Computed values

ZnBe2BaB2O6F2 [#147]
functional: SevenNet-l3i5 (machine-learned potential)
unit cell volume (Z = 1): 147.2 Å³

Zn4AuLi3Pd4Ba4 [#160]
functional: PET-OMat-S (machine-learned potential)
unit cell volume (hexagonal axes): 1211 Å³
number of formula units Z: 3

BaCa2Cd [Cmcm]
functional: DFT-r2SCAN
cell volume V: 662.5 Å³
number of formula units Z: 4

A-type dicerium trioxide
functional: r2SCAN+U
conventional cell volume (Z = 1): 79.30 Å³